monoclinic BaNd2BeO5 (P2_1/c, monoclinic); HSE06; ion-clamped dielectric constant 4.11; RI 2.03; birefringence 0.030; sub-bandgap reflectance 0.115; optical polarizability 14.7 Å³ per formula unit
orthorhombic Ba2Nb2TeO10 (Pbca, orthorhombic); r²SCAN; ion-clamped dielectric constant 3.82; ionic part of the relative permittivity 12.2; RI 1.95; birefringence 0.132; sub-bandgap reflectance 0.104; optical polarizability 26.1 Å³ per formula unit